Compound & Space group & experimental value & Method & Bulk modulus [GPa] \\
\hline
Fe2YO4 & C2/m, no. 12 & - & r2SCAN+U & 159 \\
stibiocolumbite (NbSbO4) & - & - & DFT (r2SCAN) & 72 \\
GaS & Pnnm, no. 58 & GaS (P63/mmc): bulk modulus = 37 GPa & DFT (PBEsol) & 29 \\
AuMn2Se4 & Fd-3m, no. 227 & - & DFT (r2SCAN) & 71 \\
Li2BC11 & Pmm2, no. 25 & - & DFT (r2SCAN) & 151 \\
Cs2W3O12Te & P6_3, no. 173 & - & DFT (r2SCAN) & 58 \\
PbPt6Ta & P4/mmm, no. 123 & - & DFT (r2SCAN) & 209 \\
double perovskite TiZnGd2O6 & - & - & DFT (r2SCAN) & 183 \\
Sn2Ag6Ca & P4/mmm, no. 123 & - & DFT (PBEsol) & 76 \\
1T-MnTe2 & - & MnTe2 (pyrite, Pa-3): bulk modulus = 32.4 GPa & DFT-LDA & 46 \\
Zr3SbN & Cmcm & - & DFT (r2SCAN) & 150 \\
InSnSb & P3m1 & - & r2SCAN+rVV10 & 43 \\
ReSm2O5 & P4/n, no. 85 & - & DFT (r2SCAN) & 147 \\
AlCuI4 & P-43n, no. 218 & - & r2SCAN+rVV10 & 8 \\
ErNaO2 & R-3m, no. 166 & - & DFT (r2SCAN) & 96 \\
Zr6C3ON2 & C2/m, no. 12 & - & DFT (r2SCAN) & 236 \\
IrRuTaMg & F-43m, no. 216 & - & DFT-LDA & 248 \\
CuYSrSi3 & Fmmm, no. 69 & - & DFT (r2SCAN) & 84 \\
CoNi2Ga3 & P4/mmm & - & DFT (r2SCAN) & 176 \\
PtIr2Rh9 & P4/mmm, no. 123 & - & DFT (r2SCAN) & 297 \\
Cr3Zn2O8 & P-1, no. 2 & - & r2SCAN+U & 161 \\
KScC2O6 & R-3, no. 148 & - & DFT (r2SCAN) & 52 \\
SnGePbSi5 & Cm & - & PET-OMAD-S (machine-learned potential) & 65 \\
TaZrSc6 & Pmm2, no. 25 & - & MACE-MPA-0 (machine-learned potential) & 67 \\
Pt3Y2Ge5 & Cmc2_1, no. 36 & - & DFT (r2SCAN) & 123 \\
W2Ti3N6 & Cmmm, no. 65 & - & DFT (r2SCAN) & 306 \\
Bi3AuBa2 & Pmm2, no. 25 & - & r2SCAN+rVV10 & 37 \\
corundum-type Ti2O3 & - & bulk modulus = 208 GPa & DFT (r2SCAN) & 231 \\
AlPt3Hf2 & R-3m, no. 166 & - & DFT (PBEsol) & 213 \\
Mg4Au3As & R-3m & - & DFT (r2SCAN) & 67 \\
In2Pd3Zr & P4/mmm, no. 123 & - & DFT (r2SCAN) & 129 \\
CaPd2Ga & P63/mmc & - & DFT (r2SCAN) & 66 \\